Calculated properties

Task: estimate the DFT (r2SCAN) result for Nb4BTe5 (space group C2/m).
Answer: absorption of a small sphere in water (400 to 700 nm) 11 μm²/μm³ and absorption of a small sphere in water (700 to 1350 nm) 5.7 μm²/μm³

Task: estimate the DFT (r2SCAN) result for Mg2IrCu (space group Fm-3m).
Answer: absorption of a small sphere in water (400 to 700 nm) 23 μm²/μm³ and absorption of a small sphere in water (700 to 1350 nm) 3.8 μm²/μm³

Task: estimate the DFT (r2SCAN) result for WMoRh6 (space group P-6m2).
Answer: absorption of a small sphere in water (400 to 700 nm) 5.3 μm²/μm³ and absorption of a small sphere in water (700 to 1350 nm) 2.5 μm²/μm³

Task: estimate the DFT (r2SCAN) result for HfNiGe2 (space group P4/nmm).
Answer: absorption of a small sphere in water (400 to 700 nm) 16 μm²/μm³ and absorption of a small sphere in water (700 to 1350 nm) 4.3 μm²/μm³

Task: estimate the DFT (r2SCAN) result for ScPdSi2 (space group Cmcm).
Answer: absorption of a small sphere in water (400 to 700 nm) 15 μm²/μm³ and absorption of a small sphere in water (700 to 1350 nm) 5.8 μm²/μm³

Q: What does DFT (r2SCAN) give for CaZn3 (space group R-3m)?
A: The absorption of a small sphere in water (400 to 700 nm) is 22 μm²/μm³ and the absorption of a small sphere in water (700 to 1350 nm) is 3.0 μm²/μm³.

Q: What does DFT (r2SCAN) give for La4Ni13C4 (space group Cmmm)?
A: The absorption of a small sphere in water (400 to 700 nm) is 16 μm²/μm³ and the absorption of a small sphere in water (700 to 1350 nm) is 5.7 μm²/μm³.

Q: What does DFT (r2SCAN) give for Sr3Al2Sn2 (space group Immm)?
A: The absorption of a small sphere in water (400 to 700 nm) is 12 μm²/μm³ and the absorption of a small sphere in water (700 to 1350 nm) is 3.6 μm²/μm³.

Task: estimate the DFT (r2SCAN) result for V8Cr2Co (space group C2/m).
Answer: absorption of a small sphere in water (400 to 700 nm) 10 μm²/μm³ and absorption of a small sphere in water (700 to 1350 nm) 3.2 μm²/μm³

Task: estimate the r²SCAN+rVV10 result for Ca2SnSb4 (space group P-4m2).
Answer: absorption of a small sphere in water (400 to 700 nm) 15 μm²/μm³ and absorption of a small sphere in water (700 to 1350 nm) 7.4 μm²/μm³

Task: estimate the DFT (r2SCAN) result for CaIr4P3 (space group P4/mmm).
Answer: absorption of a small sphere in water (400 to 700 nm) 12 μm²/μm³ and absorption of a small sphere in water (700 to 1350 nm) 4.4 μm²/μm³

Task: estimate the DFT (r2SCAN) result for Hf3ZrNi2 (space group Fmm2).
Answer: absorption of a small sphere in water (400 to 700 nm) 17 μm²/μm³ and absorption of a small sphere in water (700 to 1350 nm) 3.8 μm²/μm³